First-principles data

At the DFT (r2SCAN) level, MgHfNi4 (space group #216) ((001) in-plane biaxial strain of -3.6%) shows a density of states within about 0.2 eV of the Fermi level of 0.612 states/eV per atom, an energy relative to the unstrained cell of 28.13 meV/atom and a mean in-plane stress, positive in tension of -10.13 GPa.

According to DFT (PBEsol), Ba2Zn2SiIn (space group #187) has a bulk modulus of 40 GPa.